| crystal | space group | experiment | theory | result |
|---|---|---|---|---|
| TeO$_3$ | R$\bar{3}$c, no. 167 | density 5.07 g/cm³ | DFT (r2SCAN) | modulus of rigidity (G) 116 GPa; modulus of elasticity 259 GPa; Poisson ratio 0.12; mass per unit volume 6.32 g/cc; inverse volume compressibility 104 GPa; elastic anisotropy (universal index) 2.6 |
| Sn$_2$P$_2$Se$_6$ | Pc, no. 7 | - | r2SCAN+rVV10 | modulus of rigidity (G) 14 GPa; modulus of elasticity 34 GPa |
| BaCa$_2$V$_2$O$_8$ | R$\bar{3}$, no. 148 | - | DFT (r2SCAN) | modulus of rigidity (G) 40.4 GPa; modulus of elasticity 105 GPa; Poisson ratio 0.30; mass per unit volume 4.19 g/cc; inverse volume compressibility 88.6 GPa; elastic anisotropy (universal index) 0.92 |
| CaLa3In4 | P4/mmm | - | DFT (r2SCAN) | modulus of rigidity (G) 20.7 GPa; modulus of elasticity 54.1 GPa; Poisson ratio 0.31; mass per unit volume 6.29 g/cc; inverse volume compressibility 47.4 GPa; elastic anisotropy (universal index) 4.0 |
| Mg2RhAg | P4/mmm | - | DFT (r2SCAN) | modulus of rigidity (G) 28.9 GPa; modulus of elasticity 79.0 GPa; Poisson ratio 0.37; mass per unit volume 6.70 g/cc; inverse volume compressibility 98.4 GPa; elastic anisotropy (universal index) 16 |
| Cr$_3$NiB$_2$ | Fmm2, no. 42 | - | DFT (r2SCAN) | modulus of rigidity (G) 166 GPa; modulus of elasticity 404 GPa; Poisson ratio 0.22; mass per unit volume 7.07 g/cc; inverse volume compressibility 240 GPa; elastic anisotropy (universal index) 0.13 |
| MnF$_2$ | Pbcn, no. 60 | density 3.99 g/cm³ (orthorhombic high-pressure phase (II), X-ray density, X-ray diffraction); MnF2 (rutile, P42/mnm): shear modulus 30.84 GPa (298 K, Hill average from single-crystal elastic constants, resonance), Poisson's ratio 0.346 (298 K, Hill average from single-crystal elastic constants, ultrasonic pulse), bulk modulus 88.8 GPa (300 K, adiabatic, Hill average of single-crystal constants, pulse ultrasonic) | r2SCAN+U | modulus of rigidity (G) 25.4 GPa; modulus of elasticity 68.9 GPa; Poisson ratio 0.36; mass per unit volume 3.99 g/cc; inverse volume compressibility 79.7 GPa; elastic anisotropy (universal index) 1.1 |
| A15 Nb$_3$Rh | - | - | DFT (r2SCAN) | modulus of rigidity (G) 95 GPa; modulus of elasticity 248 GPa |
| BiClF$_2$ | Cmcm, no. 63 | - | r2SCAN+rVV10 | modulus of rigidity (G) 29 GPa; modulus of elasticity 78 GPa |
| Tl$_3$NbS$_4$ | Pnma, no. 62 | - | r2SCAN+rVV10 | modulus of rigidity (G) 7 GPa; modulus of elasticity 19 GPa |
| SmTe2 | P4/nmm | - | r2SCAN+rVV10 | modulus of rigidity (G) 28.7 GPa; modulus of elasticity 74.9 GPa; Poisson ratio 0.30; mass per unit volume 7.53 g/cc; inverse volume compressibility 63.6 GPa; elastic anisotropy (universal index) 0.44 |
| α-BiI | - | - | r2SCAN+rVV10 | modulus of rigidity (G) 7.3 GPa; modulus of elasticity 18.9 GPa; Poisson ratio 0.30; mass per unit volume 6.93 g/cc; inverse volume compressibility 14.4 GPa; elastic anisotropy (universal index) 3.8 |
| ordered CdSe$_{0.25}$S$_{0.75}$ | R3m, no. 160 | - | r2SCAN+rVV10 | modulus of rigidity (G) 16 GPa; modulus of elasticity 43 GPa |
| C$_{13}$H$_{15}$NO$_3$ | P$\bar{1}$, no. 2 | - | r2SCAN+rVV10 | modulus of rigidity (G) 6.1 GPa; modulus of elasticity 16.0 GPa; Poisson ratio 0.30; mass per unit volume 1.41 g/cc; inverse volume compressibility 11.8 GPa; elastic anisotropy (universal index) 4.2 |
| La$_3$Cu$_3$Sb$_4$ | I$\bar{4}$3d, no. 220 | - | DFT (r2SCAN) | modulus of rigidity (G) 49.0 GPa; modulus of elasticity 120 GPa; Poisson ratio 0.23; mass per unit volume 7.52 g/cc; inverse volume compressibility 73.8 GPa; elastic anisotropy (universal index) 0.00 |
| TiIr | P4/mmm, no. 123 | - | DFT (r2SCAN) | modulus of rigidity (G) 90.4 GPa; modulus of elasticity 242 GPa; Poisson ratio 0.34; mass per unit volume 13.4 g/cc; inverse volume compressibility 246 GPa; elastic anisotropy (universal index) 0.28 |
| Ca$_6$ZnGa$_5$ | Cmmm, no. 65 | - | DFT (r2SCAN) | modulus of rigidity (G) 29.6 GPa; modulus of elasticity 71.8 GPa; Poisson ratio 0.21; mass per unit volume 3.73 g/cc; inverse volume compressibility 41.5 GPa; elastic anisotropy (universal index) 1.4 |
| Ba$_5$Ga$_5$Pb | P$\bar{6}$m2, no. 187 | - | DFT (r2SCAN) | modulus of rigidity (G) 19.5 GPa; modulus of elasticity 48.5 GPa; Poisson ratio 0.24; mass per unit volume 5.98 g/cc; inverse volume compressibility 31.1 GPa; elastic anisotropy (universal index) 0.26 |
| HfRhAu$_2$ | Pmmn, no. 59 | - | DFT (r2SCAN) | modulus of rigidity (G) 57.2 GPa; modulus of elasticity 156 GPa; Poisson ratio 0.36; mass per unit volume 16.6 g/cc; inverse volume compressibility 190 GPa; elastic anisotropy (universal index) 1.3 |
| D023 MnPd$_3$ | - | - | DFT (r2SCAN) | modulus of rigidity (G) 55 GPa; modulus of elasticity 149 GPa |
| Y8Ge5Sb | I-4 | - | DFT (r2SCAN) | modulus of rigidity (G) 41.7 GPa; modulus of elasticity 104 GPa; Poisson ratio 0.25; mass per unit volume 5.61 g/cc; inverse volume compressibility 70.1 GPa; elastic anisotropy (universal index) 0.27 |
| Sr6Mg7 | R-3m | - | DFT (r2SCAN) | modulus of rigidity (G) 11.3 GPa; modulus of elasticity 28.9 GPa; Poisson ratio 0.28; mass per unit volume 2.48 g/cc; inverse volume compressibility 21.6 GPa; elastic anisotropy (universal index) 0.33 |
| Nb$_3$Mo$_5$ | Im$\bar{3}$m, no. 229 | - | DFT (r2SCAN) | modulus of rigidity (G) 98 GPa; modulus of elasticity 259 GPa |
| Y$_3$Ag$_3$Bi$_4$ | I$\bar{4}$3d, no. 220 | - | r2SCAN+rVV10 | modulus of rigidity (G) 34.7 GPa; modulus of elasticity 89.5 GPa; Poisson ratio 0.29; mass per unit volume 9.24 g/cc; inverse volume compressibility 70.7 GPa; elastic anisotropy (universal index) 0.02 |
| Y$_3$ScO$_6$ | Ia$\bar{3}$, no. 206 | - | DFT (r2SCAN) | modulus of rigidity (G) 69 GPa; modulus of elasticity 181 GPa |
| La$_2$AuIn$_8$ | P4/mmm, no. 123 | - | DFT (r2SCAN) | modulus of rigidity (G) 26.4 GPa; modulus of elasticity 68.9 GPa; Poisson ratio 0.30; mass per unit volume 8.04 g/cc; inverse volume compressibility 58.3 GPa; elastic anisotropy (universal index) 0.12 |
| CsNi$_3$ScHf$_2$Te$_6$ | P31m, no. 157 | - | DFT (r2SCAN) | modulus of rigidity (G) 12 GPa; modulus of elasticity 32 GPa |
| Co$_4$Ni | I4/m, no. 87 | - | DFT (r2SCAN) | modulus of rigidity (G) 85.1 GPa; modulus of elasticity 225 GPa; Poisson ratio 0.32; mass per unit volume 9.14 g/cc; inverse volume compressibility 214 GPa; elastic anisotropy (universal index) 3.2 |
| NiPdTe$_4$ | P2/m, no. 10 | - | r2SCAN+rVV10 | modulus of rigidity (G) 28.8 GPa; modulus of elasticity 74.2 GPa; Poisson ratio 0.29; mass per unit volume 7.94 g/cc; inverse volume compressibility 53.9 GPa; elastic anisotropy (universal index) 1.5 |
| K$_2$SrTe$_2$ | P$\bar{3}$m1, no. 164 | - | r2SCAN+rVV10 | modulus of rigidity (G) 10 GPa; modulus of elasticity 25 GPa |
| Fe$_2$TaAl | I4/mmm, no. 139 | - | DFT (r2SCAN) | modulus of rigidity (G) 160 GPa; modulus of elasticity 393 GPa |
| C$_6$H$_6$MnO$_6$S | Pnma, no. 62 | - | r2SCAN+rVV10 | modulus of rigidity (G) 11.0 GPa; modulus of elasticity 29.2 GPa; Poisson ratio 0.33; mass per unit volume 2.00 g/cc; inverse volume compressibility 23.5 GPa; elastic anisotropy (universal index) 3.2 |